First-principles data

[r2SCAN+rVV10 with HSE06 band edges] monoclinic PSrTe3 [#14], N substitutional on P (NP): zero-phonon transition energy for hole capture by the q = -1 defect = 1.32 eV, lattice relaxation energy for hole capture by the -1 charge state = 0.69 eV, mean phonon energy ħω for hole capture at q = -1 = 13 meV, Huang–Rhys factor (lower bound) for hole capture in the -1 charge state = 54.9, classical barrier for nonradiative hole capture in charge state -1 = 0.14 eV, emission peak energy for radiative hole capture in charge state -1 = 0.63 eV